Calculated properties

| crystal | space group | case | theory | remark | result | expt. |
|---|---|---|---|---|---|---|
| MoO3 | P63 | at 300 K | r2SCAN meta-GGA | - | κ_lat (a axis) 7.6 W/(m K); κph ∥ b 7.6 W/(m K); κL,c 8.7 W/(m K) | - |
| Mg3BN3 | No. 176 | temp. 300 K | r2SCAN meta-GGA | - | lattice contribution to the thermal conductivity 14 W/(m K); lattice thermal conductivity κ_pure of isotopically pure material 14 W/(m K); lattice contribution to the thermal conductivity with 100 nm grains 8.5 W/(m K); thermal diffusivity of the lattice 5.2 mm²/s; constant-volume heat capacity 2.68 MJ/(m³ K); anharmonic linewidth/frequency (heat-capacity-weighted, %) 1.2 | - |
| ZnBa2SbN | No. 11 | temp. 600 K | r²SCAN+rVV10 | - | κ_lat (a axis) 1.0 W/(m K); κph ∥ b 1.5 W/(m K); κL,c 0.83 W/(m K) | - |
| Mg5ZnN4 | Pmmn | at 600 K | r2SCAN meta-GGA | - | κ_lat (a axis) 3.9 W/(m K); κph ∥ b 3.2 W/(m K); κL,c 3.8 W/(m K) | - |
| IrPtSrO6 | No. 149 | temp. 600 K | r2SCAN meta-GGA | - | κ_lat (a axis) 5.1 W/(m K); κph ∥ b 5.1 W/(m K); κL,c 1.7 W/(m K) | - |
| Ga4B6O15 | R3 | at 300 K | r2SCAN meta-GGA | - | κ_lat (a axis) 5.1 W/(m K); κph ∥ b 5.1 W/(m K); κL,c 12 W/(m K) | - |
| RuNd2NaO6 | No. 14 | temp. 300 K | r2SCAN meta-GGA | - | κ_lat (a axis) 3.0 W/(m K); κph ∥ b 3.5 W/(m K); κL,c 2.7 W/(m K) | - |
| RbBa4Sb3O | I4/mcm | at 600 K | r²SCAN+rVV10 | - | κ_lat (a axis) 0.55 W/(m K); κph ∥ b 0.55 W/(m K); κL,c 0.67 W/(m K) | - |
| YSc3O6 | P21/m | at 600 K | r2SCAN meta-GGA | - | κ_lat (a axis) 2.9 W/(m K); κph ∥ b 4.8 W/(m K); κL,c 3.3 W/(m K) | - |
| ScYO3 | No. 62 | temp. 300 K | r2SCAN meta-GGA | - | lattice contribution to the thermal conductivity 3.7 W/(m K); lattice thermal conductivity κ_pure of isotopically pure material 3.7 W/(m K); lattice contribution to the thermal conductivity with 100 nm grains 2.7 W/(m K); thermal diffusivity of the lattice 1.4 mm²/s; constant-volume heat capacity 2.66 MJ/(m³ K); anharmonic linewidth/frequency (heat-capacity-weighted, %) 3.4 | ScYO3 (cubic sesquioxide, Ia-3): thermal conductivity = 4.1 W/(m K) (single crystal, undoped) |
| MoRh2Ba3O9 | No. 194 | temp. 600 K | r2SCAN meta-GGA | - | lattice contribution to the thermal conductivity 2.4 W/(m K); lattice thermal conductivity κ_pure of isotopically pure material 2.4 W/(m K); lattice contribution to the thermal conductivity with 100 nm grains 2.1 W/(m K); thermal diffusivity of the lattice 0.84 mm²/s; constant-volume heat capacity 2.87 MJ/(m³ K); anharmonic linewidth/frequency (heat-capacity-weighted, %) 3.0 | - |
| In2BaTe2S2 | No. 66 | temp. 600 K | r²SCAN+rVV10 | - | κ_lat (a axis) 1.0 W/(m K); κph ∥ b 0.58 W/(m K); κL,c 0.51 W/(m K) | - |
| RuMgO4 | No. 13 | temp. 600 K | r2SCAN meta-GGA | - | lattice contribution to the thermal conductivity 4.1 W/(m K); lattice thermal conductivity κ_pure of isotopically pure material 4.1 W/(m K); lattice contribution to the thermal conductivity with 100 nm grains 3.5 W/(m K); thermal diffusivity of the lattice 1.1 mm²/s; constant-volume heat capacity 3.55 MJ/(m³ K); anharmonic linewidth/frequency (heat-capacity-weighted, %) 4.5 | - |
| Hf3CrSe8 | No. 166 | temp. 600 K | r²SCAN+rVV10 | metallic, and in good metals electrons carry most of the heat; the lattice part leaves out scattering by electrons, so may be too high | lattice contribution to the thermal conductivity 2.6 W/(m K); lattice thermal conductivity κ_pure of isotopically pure material 2.6 W/(m K); lattice contribution to the thermal conductivity with 100 nm grains 1.8 W/(m K); thermal diffusivity of the lattice 1.5 mm²/s; constant-volume heat capacity 1.66 MJ/(m³ K); anharmonic linewidth/frequency (heat-capacity-weighted, %) 3.0 | - |
| Er2Cs3Br9 | No. 167 | temp. 300 K | r²SCAN+rVV10 | - | κ_lat (a axis) 0.30 W/(m K); κph ∥ b 0.30 W/(m K); κL,c 0.35 W/(m K) | - |
| DyP5 | P21/m | at 600 K | r2SCAN meta-GGA | - | lattice contribution to the thermal conductivity 3.7 W/(m K); lattice thermal conductivity κ_pure of isotopically pure material 3.7 W/(m K); lattice contribution to the thermal conductivity with 100 nm grains 2.4 W/(m K); thermal diffusivity of the lattice 1.9 mm²/s; constant-volume heat capacity 1.95 MJ/(m³ K); anharmonic linewidth/frequency (heat-capacity-weighted, %) 2.1 | - |
| Ba2SiO2S2 | No. 11 | temp. 600 K | r2SCAN meta-GGA | - | lattice contribution to the thermal conductivity 1.2 W/(m K); lattice thermal conductivity κ_pure of isotopically pure material 1.2 W/(m K); lattice contribution to the thermal conductivity with 100 nm grains 0.99 W/(m K); thermal diffusivity of the lattice 0.66 mm²/s; constant-volume heat capacity 1.77 MJ/(m³ K); anharmonic linewidth/frequency (heat-capacity-weighted, %) 6.3 | - |
| Al2CO | No. 33 | temp. 600 K | r2SCAN meta-GGA | - | lattice contribution to the thermal conductivity 14 W/(m K); lattice thermal conductivity κ_pure of isotopically pure material 14 W/(m K); lattice contribution to the thermal conductivity with 100 nm grains 11 W/(m K); thermal diffusivity of the lattice 4.3 mm²/s; constant-volume heat capacity 3.29 MJ/(m³ K); anharmonic linewidth/frequency (heat-capacity-weighted, %) 1.6 | - |
| Gd2Cl3 | C2/m | at 300 K | r²SCAN+rVV10 | - | lattice contribution to the thermal conductivity 3.5 W/(m K); lattice thermal conductivity κ_pure of isotopically pure material 3.6 W/(m K); lattice contribution to the thermal conductivity with 100 nm grains 2.4 W/(m K); thermal diffusivity of the lattice 2.4 mm²/s; constant-volume heat capacity 1.49 MJ/(m³ K); anharmonic linewidth/frequency (heat-capacity-weighted, %) 1.3 | - |
| FeCu2AsO6 | No. 1 | temp. 600 K | r²SCAN+U | - | κ_lat (a axis) 3.5 W/(m K); κph ∥ b 3.3 W/(m K); κL,c 3.5 W/(m K) | - |
| Na4CoTeO6 | P2/c | at 300 K | r²SCAN+U | - | lattice contribution to the thermal conductivity 3.5 W/(m K); lattice thermal conductivity κ_pure of isotopically pure material 3.5 W/(m K); lattice contribution to the thermal conductivity with 100 nm grains 2.5 W/(m K); thermal diffusivity of the lattice 1.2 mm²/s; constant-volume heat capacity 2.86 MJ/(m³ K); anharmonic linewidth/frequency (heat-capacity-weighted, %) 2.8 | - |
| Al4SiO8 | No. 12 | temp. 600 K | r2SCAN meta-GGA | - | lattice contribution to the thermal conductivity 12 W/(m K); lattice thermal conductivity κ_pure of isotopically pure material 12 W/(m K); lattice contribution to the thermal conductivity with 100 nm grains 9.5 W/(m K); thermal diffusivity of the lattice 3.2 mm²/s; constant-volume heat capacity 3.79 MJ/(m³ K); anharmonic linewidth/frequency (heat-capacity-weighted, %) 2.4 | - |
| ZrV2Se4 | Cm | at 300 K | r2SCAN meta-GGA | - | κ_lat (a axis) 4.8 W/(m K); κph ∥ b 6.5 W/(m K); κL,c 4.4 W/(m K) | - |
| IrBiAc2O8 | No. 2 | temp. 600 K | r2SCAN meta-GGA | - | κ_lat (a axis) 1.9 W/(m K); κph ∥ b 3.1 W/(m K); κL,c 4.1 W/(m K) | - |